Simulation summary

| compound | space group | case | functional | remark | result | expt. |
|---|---|---|---|---|---|---|
| ilmenite-type calcium metastannate | - | V_Sn | r2SCAN with HSE06 band edges | - | number of unpaired electrons per defect of charge -3 1; number of unpaired electrons per defect of charge -4 0.00 | - |
| orthorhombic chromium(III) vanadate (CrVO4) | Cmmm | - | r2SCAN meta-GGA | - | ΔEf -2.43 eV per atom | - |
| Na2AlI3 | Immm | - | PET-MAD-S 1.6 (machine-learned potential) | - | G_VRH 8.14 GPa; Young's modulus (Voigt–Reuss–Hill average) 21.28 GPa; νH 0.307; isotropic aggregate VP 2.825 km s⁻¹; S-wave velocity of the polycrystalline material 1.491 km s⁻¹; Debye temperature from elastic constants 152.8 K | - |
| orthorhombic Ca2 Te4 Th1 | Cmmm | - | r2SCAN meta-GGA | - | ρ_calc 5.23 g/cm3; decomposition energy (negative if stable) 13 meV atom⁻¹; cohesive energy 4.44 eV per atom | - |
| K2SrSnS4 | I-42m | -4.5% biaxial strain in the (001) plane, other dimensions held | r2SCAN+D3(BJ) | - | theoretical direct band gap 2.975 eV | - |
| monolayer GaSe on TaSe2 | - | - | r2SCAN+rVV10 | - | work per unit area to rigidly separate the interface 0.249 J/m2; monolayer–substrate separation 3.48 Å; contact work function 5.61 eV; vacuum level (VL) shift due to the added sheet -0.233 eV | - |
| monoclinic Ir1 O6 Sc1 Sr2 | C2/m | - | r2SCAN meta-GGA | has imaginary modes; may be too low, without LO-TO splitting | highest lattice vibrational frequency 805 cm⁻¹ | - |
| rhombohedral Br4 Cl1 Pu2 | R-3m | - | r2SCAN+rVV10 | - | magnetization 0.58 T; spin polarization at the Fermi level 100 % | - |
| triclinic Ga2 O12 Se4 Sr1 | P-1 | - | r2SCAN meta-GGA | - | Ga 4s orbital occupancy per atom 0.5; occupied Ga 4s band center relative to the valence band maximum -6.74 eV; Ga 4p orbital occupancy per atom 0.8; occupied Ga 4p band center relative to the valence band maximum -4.70 eV; Se 4p orbital occupancy per atom 2.1; occupied Se 4p band center relative to the valence band maximum -4.76 eV | - |
| MnAuO3 | P21/m | - | r2SCAN+U | - | one-dimensional r.m.s. amplitude of vibration of manganese atoms at 0 K 0.038 Å; one-dimensional r.m.s. amplitude of vibration of gold atoms at 0 K 0.028 Å; one-dimensional r.m.s. amplitude of vibration of oxygen atoms at 0 K 0.055 Å | - |
| triclinic F8 Hg2 K1 Li1 | P-1 | - | r2SCAN meta-GGA | - | convex hull distance ΔE_hull 44 meV atom⁻¹; cohesive energy 2.75 eV per atom; ρ_calc 5.53 g/cm3; formation energy with SOC -1.890 eV per atom | - |
| NiBi2 in contact with c-BN(001) | - | - | r2SCAN meta-GGA | - | interfacial energy per unit area (γ_int) 5.12 J/m2 | - |
| monoclinic Al1 B1 Mn1 | C2/m | - | r2SCAN meta-GGA | - | ΔEf -0.20 eV per atom | - |
| monoclinic silicon(IV) oxide (SiO2) | Cc | - | r2SCAN meta-GGA | - | K0 24 GPa | SiO2 (amorphous, fused silica): bulk modulus 37 GPa (298 K, adiabatic) |
| monoclinic Cu1 P3 Si2 | Cc | - | r2SCAN meta-GGA | - | C44 56.6 GPa; C55 56.9 GPa; C66 73.5 GPa; C15 16.1 GPa; C25 -17.7 GPa; C35 -0.8 GPa | - |
| cubic Bi1 F6 Y1 | Fm-3m | - | HSE06 hybrid DFT | - | theoretical electronic band gap 6.93 eV | - |